rock-salt LaS (space group Fm-3m); HSE06 (remark: without LO-TO splitting); highest optical phonon frequency at Γ: 264 1/cm